crystal & symmetry & case & theory & remark & formation energy E_f [eV] \\
\hline
orthorhombic KTaO3 & Cmmm & neutral V_K center, 30-atom supercell, elemental reference states & WC & doubtful: it includes the strain energy of another functional's geometry & 4.2 \\
triclinic V8GaC4 & P-1 & neutral v_C center (site 1 of 2), 26-atom supercell, elemental reference states & DFT-HSE06 & doubtful: it includes the strain energy of another functional's geometry & 2.7 \\
tetragonal Pt6PdAl & P4/mmm & neutral V_Al center, 32-atom supercell, elemental reference states & MS-B86bl & doubtful & 3.7 \\
Ba4ZnAl & P4/mmm & neutral Ar interstitial, 24-atom cell, from the pure elements & DFT-r2SCAN & - & 1.4 \\
rhombohedral Nb7Rh & R-3m & neutral V_Nb center (site 2 of 3), Rh-rich environment, 32 atoms per supercell & DFT-HSE06 & doubtful: it includes the strain energy of another functional's geometry & 2.6 \\
monoclinic Mg2Pb5S5Se2 & Cm & neutral Se_Pb center (site 5 of 5), 42-atom supercell, elemental reference states & DFT-PBEsol & doubtful: it relaxed to a cell whose proportions differ from the given one's by over 8% & 2.2 \\
orthorhombic BaCu2Si & Pmmn & neutral Si_i center, 32-atom supercell, elemental reference states & DFT-r2SCAN & - & 1.2 \\
orthorhombic Ca3Pd & Pnma & neutral V_Ca center, Wyckoff position 8d at (0.17, 0.07, 0.67), in the Ca-rich limit & DFT-r2SCAN & - & 1.5 \\
trigonal Y3NiIn5 & P31m & neutral V_Y center, 27-atom supercell, elemental reference states & DFT-PBEsol & - & 3.1 \\
cubic TiTaNbIr & F-43m & neutral V_Ti center, 32-atom supercell, elemental reference states & DFT-HSE06 & doubtful: it includes the strain energy of another functional's geometry & 3.9 \\
rhombohedral GaAl6P6As & R3m & neutral V_P center (site 2 of 6), 42-atom supercell, elemental reference states & r²SCAN+D4 & doubtful: it includes the strain energy of another functional's geometry & 4.2 \\
monoclinic Nb3Mo5CN7 & Pm & neutral V_Nb center (site 1 of 3), 32-atom supercell, elemental reference states & PET-OMat-S (machine-learned potential) & - & 1.8 \\